r²SCAN + SOC run on strontium digermanide [P-3m1] (remark: The undoped crystal's own electrons and holes change the coefficient by 10 μV/K or more up to 10²⁰ per cm³ at 300 K, up to 10²⁰ at 600 K and up to 10²⁰ at 900 K, and the second set's often at heavier doping and lower temperature too. Those values, of which some even have their sign reversed, hang on the overlap, and on giving electrons and holes the same relaxation time. r2SCAN can close a real gap. HSE06 gives these bands no gap) finished: n_i at room temperature = 1.7e+20 cm⁻³, n_i at 600 K = 2e+20 cm⁻³, n_i at 900 K = 2.4e+20 cm⁻³
DFT (r2SCAN) run on Tl2Cu2Zr3S8 [C2/m] finished: conduction-band effective mass = 0.86 mₑ